DFT results

- AgPd₁₄Ti [P4/mmm, no. 123]: r²SCAN hyperbolic bandwidth 0.00 eV, average interband ε₂ between 800 and 2500 nm 62